First-principles data

Within r2SCAN+U, Sr3FeScO6 in R-3c (at 300 K) is found to have a phonon thermal conductivity (κph) of 6.0 W/m·K, an isotopically pure lattice thermal conductivity of 6.0 W/m·K, a lattice thermal conductivity κL for 100 nm grains of 4.7 W/m·K, a lattice component of thermal diffusivity of 2.4 mm²/s, an isochoric heat capacity per unit volume of 2.52 MJ/(m³ K) and a heat-capacity-weighted relative anharmonic linewidth (% of phonon frequency) of 2.5.
Within DFT-HSE06, Cs2CoRhS4 in Fddd is found to have a computed direct band gap of 1.13 eV.
Within DFT-PBEsol, AuK₅P₂ in R3̄m (remark: doubtful) is found to have a hole effective mass (harmonic mean over directions) of 2.197 m0.
PbCaBa₂Se₄ in P2/m was studied in r2SCAN+rVV10, where its electron effective mass equals 0.47 m0.
BeAg₂GeSe₄ in I4̄ was studied in Boltzmann equation in r2SCAN, where its relative coherence contribution to the lattice thermal conductivity at 300 K (BTE, r2SCAN) equals 15.97 %, its highest-to-lowest directional ratio of lattice thermal conductivity κl at 300 K obtained by solving the BTE with r2SCAN force constants equals 1.35, its smallest principal value of the lattice thermal conductivity tensor at 300 K from the Boltzmann transport equation with r²SCAN equals 0.65 W/m·K, its mean phonon Γ/ω at 300 K (r2SCAN BTE) equals 4.71 % and its mean κ_lat at T = 300 K obtained by solving the phonon Boltzmann equation with r2SCAN force constants equals 0.80 W/m·K.
antifluorite Li2Te in Fm-3m (-1.5% biaxial strain in the (001) plane) was studied in DFT-PBEsol, where its min. optical phonon freq. at Γ (imag. as negative) equals 266.9 1/cm, its average high-frequency dielectric constant equals 5.100, its directionally averaged long-wavelength refractive index equals 2.258 and its optical anisotropy Δn (ne − no) equals 0.013.
Within DFT-r2SCAN, the (100) surface of La4RuAu3 in Pm (ending in LaAu over Au) is found to have a work function of 2.69 eV.
Within HSE12, GaBNAs in Pmc21 (on the lattice of GaBNP) is found to have a computed smallest direct gap of 1.203 eV.
CuAl₂W in P4/mmm was studied in SG4 (remark: without LO-TO splitting), where its maximum zone-center phonon frequency (no LO-TO splitting) equals 301 1/cm.
Within r2SCAN+rVV10, C₂₄H₁₈CuN₈O₂ in P1̄ is found to have a shortest C–H distance of 1.08 Å, a closest N–N contact distance of 1.16 Å, a shortest C–O distance of 1.23 Å, a shortest C–N distance of 1.34 Å, a closest C–C contact distance of 1.38 Å and a shortest Cu–N distance of 1.99 Å.
Within r2SCAN+rVV10, CaBaS₂ in R3̄m (at T = 300 K) is found to have a lattice thermal conductivity (κl) along [100] of 5.2 W/m·K, a b-axis lattice thermal conductivity of 5.2 W/m·K and a lattice thermal conductivity along the c axis of 4.6 W/m·K.
Within DFT-r2SCAN, KAlPH in P63mc is found to have an energy separation between the two highest valence bands of 0.00 eV.
Within DFT-r2SCAN, AlNi₅Y₁₂ in Immm is found to have a B0 of 58 GPa.
SnCrAsO₆ in P4₂nm was studied in r2SCAN+U and HSE06, where its wavenumber ν̃ of the most intense IR line equals 496 1/cm, its IIR of the strongest band equals 2510 km/mol, its IR intensity summed over all modes equals 7626 km/mol and its highest infrared-active longitudinal optical mode frequency equals 800 1/cm.
Au₂SrTe₂ in P3̄m1 was studied in r2SCAN+rVV10, where its Sr c-axis RMS displacement at 298 K equals 0.114 Å, its u_rms of Sr perpendicular to c at 298 K equals 0.114 Å, its Au c-axis RMS displacement at 298 K equals 0.171 Å, its u_rms of Au perpendicular to c at 298 K equals 0.129 Å, its Te c-axis RMS displacement at 298 K equals 0.160 Å and its u_rms of Te perpendicular to c at 298 K equals 0.108 Å.
Eu2NiHg10 in I4/mmm was studied in PBE+U, where its volume per atom equals 26.6 A^3/atom.